With r2SCAN+D3(BJ), we obtain for C14H8Se2 in P21/c (under biaxial strain of +2% in the (100) plane) a maximum distance from Se to its first-shell neighbors of 1.887 Å.